DFT results

Rh$_2$TaMg (space group #123) / PBEsol+DMFT / Sommerfeld parameter γ: 7.640 mJ/(mol K²)
InNi$_4$Sb (space group #216) / PBEsol+DMFT / Sommerfeld parameter γ: 9.750 mJ/(mol K²)
Ni$_{16}$Zr$_3$Pr$_5$As$_{12}$ (space group #189) / r²SCAN / ΔE$_{hull}$: 0.0 meV atom⁻¹ / DOS at E$_F$: 0.50 per eV per atom / γ$_{bare}$: 42.5 mJ/(mol K²) / density: 8.24 g/cm³
Zn$_5$Ag$_4$ (space group #139) / r²SCAN / ΔE$_{hull}$: 26 meV atom⁻¹ / cohesive energy of the solid: 2.12 eV/atom / DOS at E$_F$: 0.24 per eV per atom / γ$_{bare}$: 5.22 mJ/(mol K²) / density: 9.07 g/cm³
Ru$_2$Co$_2$GeSi (space group #99) / PBEsol+DMFT / Sommerfeld parameter γ: 35.928 mJ/(mol K²)
SrAu3 (space group Pnma) / r²SCAN / ΔE$_{hull}$: 29 meV atom⁻¹ / cohesive energy of the solid: 3.62 eV/atom / DOS at E$_F$: 0.26 per eV per atom / γ$_{bare}$: 2.48 mJ/(mol K²) / density: 12.25 g/cm³ / spin-orbit-corrected formation energy per atom: -0.605 eV/atom
HfZrSb (space group Pnma) / r²SCAN / ΔE$_{hull}$: 3 meV atom⁻¹ / cohesive energy of the solid: 5.51 eV/atom / DOS at E$_F$: 0.75 per eV per atom / γ$_{bare}$: 5.28 mJ/(mol K²) / density: 9.72 g/cm³ / spin-orbit-corrected formation energy per atom: -0.647 eV/atom
Sb8Se3S9 (space group P-1) / r2SCAN+rVV10 / phonon entropy S$_{ph}$(50 K): 118 J/(mol K) / phonon entropy S$_{ph}$(100 K): 296 J/(mol K) / phonon entropy S$_{ph}$(200 K): 568 J/(mol K) / phonon entropy S$_{ph}$(298 K): 750 J/(mol K) / phonon entropy S$_{ph}$(600 K): 1088 J/(mol K) / phonon entropy S$_{ph}$(1000 K): 1340 J/(mol K)